Computed values

Within r²SCAN+rVV10, Cmcm TiSi2(010) on R-3m Ge4As2Te7(0001) is found to have a minimum interfacial distance of 2.68 Å and an interfacial dipole shift of -0.61 eV. CuZn (C2/m) was studied in DFT-r2SCAN, where its formation energy from the elements equals -0.1 eV/atom. Measurements on CuZn (β′, Pm-3m) find a formation enthalpy of -23.45 kJ/mol (298 K).